Calculated properties

r²SCAN gives magnesium aluminum sulfide (MgAl5S8) (F-43m) a mean Bader basin volume (Mg) of 6.0 Å³, a mean Bader basin volume (Al) of 5.2 Å³ and a mean Bader basin volume (S) of 28.2 Å³.
r2SCAN+rVV10 predicts that VOF3 (vanadium trifluoride oxide) (P212121) has a mean Bader basin volume (V) of 6.3 Å³, a mean Bader basin volume (O) of 13.2 Å³ and a mean Bader basin volume (F) of 12.9 Å³.
r²SCAN gives scandium carbide (Sc4C) (P-3m1) a mean Bader basin volume (Sc) of 21.0 Å³ and a mean Bader basin volume (C) of 18.2 Å³.
r²SCAN gives KZnPO4 (potassium zinc orthophosphate) (Pna21) a mean Bader basin volume (K) of 19.9 Å³, a mean Bader basin volume (Zn) of 10.9 Å³, a mean Bader basin volume (P) of 2.8 Å³ and a mean Bader basin volume (O) of 16.6 Å³.
r²SCAN gives zirconium palladium germanide (Zr4PdGe) (P4/mcc) a mean Bader basin volume (Zr) of 19.0 Å³, a mean Bader basin volume (Pd) of 22.6 Å³ and a mean Bader basin volume (Ge) of 22.5 Å³.
r²SCAN gives intermetallic Sc6PdGa2 (Immm) a mean Bader basin volume (Sc) of 15.5 Å³, a mean Bader basin volume (Pd) of 38.8 Å³ and a mean Bader basin volume (Ga) of 28.5 Å³.
r2SCAN+rVV10 predicts that cesium thorium plutonium selenide (Cs3Th2PuSe6) (C2/m) has a mean Bader basin volume (Cs) of 37.7 Å³, a mean Bader basin volume (Th) of 23.4 Å³, a mean Bader basin volume (Pu) of 23.6 Å³ and a mean Bader basin volume (Se) of 36.9 Å³.
r²SCAN predicts that lithium barium plutonium nitride (LiBaPu2N4) (Cmcm) has a mean Bader basin volume (Li) of 2.7 Å³, a mean Bader basin volume (Ba) of 23.6 Å³, a mean Bader basin volume (Pu) of 16.9 Å³ and a mean Bader basin volume (N) of 14.8 Å³.
r²SCAN predicts that CuAuAl (I4mm) has a mean Bader basin volume (Cu) of 13.7 Å³, a mean Bader basin volume (Au) of 22.7 Å³ and a mean Bader basin volume (Al) of 6.7 Å³.
r²SCAN gives Rh2FeSn (I4/mmm) a mean Bader basin volume (Rh) of 16.9 Å³, a mean Bader basin volume (Fe) of 10.9 Å³ and a mean Bader basin volume (Sn) of 15.1 Å³.
r²SCAN predicts that Ag4S2F (Cmcm) has a mean Bader basin volume (Ag) of 18.0 Å³, a mean Bader basin volume (S) of 20.3 Å³ and a mean Bader basin volume (F) of 12.1 Å³.
r²SCAN gives Ti2MoCo (P4/mmm) a mean Bader basin volume (Ti) of 10.2 Å³, a mean Bader basin volume (Mo) of 19.9 Å³ and a mean Bader basin volume (Co) of 17.4 Å³.
r²SCAN predicts that lanthanum copper tin sulfide (LaCuSnS3) (P21/m) has a mean Bader basin volume (La) of 21.0 Å³, a mean Bader basin volume (Cu) of 12.9 Å³, a mean Bader basin volume (Sn) of 24.6 Å³ and a mean Bader basin volume (S) of 26.9 Å³.
r²SCAN predicts that Mo3Zn3N (Fd-3m) has a mean Bader basin volume (Mo) of 14.6 Å³, a mean Bader basin volume (Zn) of 12.1 Å³ and a mean Bader basin volume (N) of 8.8 Å³.
r2SCAN+U predicts that scandium vanadium oxide (Sc3VO6) (R-3) has a mean Bader basin volume (Sc) of 8.6 Å³, a mean Bader basin volume (V) of 7.8 Å³ and a mean Bader basin volume (O) of 13.5 Å³.
r2SCAN+rVV10 predicts that lanthanum scandium telluride (La4ScTe7) (Cm) has a mean Bader basin volume (La) of 23.8 Å³, a mean Bader basin volume (Sc) of 12.5 Å³ and a mean Bader basin volume (Te) of 43.2 Å³.